Calculated properties

Compound  Symmetry  Case  Method  Remark  Result
hexagonal vanadium cobalt germanide (VCoGe)  P6$_{3}$/mmc, #194  -2.4% biaxial strain in the (0001) plane  vdW-DF3-opt1  -  average volume per atom 11.8 Å3/atom
tetragonal Sc$_{5}$Sb$_{4}$As  I4/mmm, #139  -  DFT (r2SCAN)  -  average volume per atom 24.5 Å3/atom
trigonal francium copper sulfide (FrCu$_{3}$S$_{2}$)  P$\bar{3}$m1, #164  -  r2SCAN+rVV10  -  Pugh's ratio B/G 2.24; v$_{l}$ 2.64 km/s; S-wave velocity V$_{S}$ 1.40 km/s; mean acoustic wave velocity 1.56 km/s; Debye temperature θ$_{D}$ 155 K; κ$_{L}$,min 0.33 W/mK
orthorhombic Ca-Pt-Be compound Ca$_{2}$Pt$_{5}$Be$_{4}$  Fmmm, #69  -  DFT (r2SCAN)  -  ħω_p 4.08 eV; root-mean-square Fermi velocity 6.59 ×10⁵ m/s; ρλ 21.8 ×10⁻¹⁶ Ω m²; smallest intraband plasma frequency 2.13 eV; ω$_{p}$,max 5.77 eV; resistivity–mean free path product along the best axis 12.4 ×10⁻¹⁶ Ω m²
Ge3Te4  R-3m  -  r2SCAN+rVV10  -  G-modulus 6.7 GPa; Young's modulus (Y) 18.8 GPa; Poisson's ratio 0.42; ρ 6.34 g cm⁻³; bulk modulus (K) 35.0 GPa; universal anisotropy factor A$_{U}$ 0.96
WMoS$_{3}$Se  -  freestanding sheet, -2% uniaxial strain in its plane, at right angles to a shortest lattice vector  WC  doubtful  electron affinity 4.15 eV
half-Heusler LiMgBi  F-43m  -  hybrid DFT (HSE06)  -  ε$_{inf}$ 10.1; RI 3.17; birefringence δ 0.000; normal-incidence reflectance below the band gap 0.271; clamped-ion polarisability 13.8 Å³ per formula unit
trigonal Cd$_{3}$HgSeTe$_{3}$  P3m1, #156  P dopant on a Te site (PTe) (next to 4 Cd), 1 in 12  BEEF-vdW  -  substitution energy 1.48 eV
tetragonal strontium manganese silicide (SrMnSi)  P4/nmm, #129  -  r2SCAN+rVV10  -  ρ 4.08 g cm⁻³; energy above the convex hull of competing phases -36 meV/atom; cohesive energy of the solid 3.88 eV/atom
monoclinic LaAs$_{2}$P$_{3}$  P2$_{1}$/m, #11  at 300 K  DFT (r2SCAN)  -  third-order force as a percentage of the second-order force for classical thermal displacements 18; percent of heat-carrying phonon scattering due to four-phonon processes 23; percentage of κ$_{lat}$ carried by phonon coherences 5
ilmenite MgSnO$_{3}$  -  -  DFT (r2SCAN)  -  total magnetic moment per atom 0.00 μB per atom
BaMg2FeH8  P-3m1  -  DFT (r2SCAN)  -  largest ω$_{LO}$ among the polar modes 1837 1/cm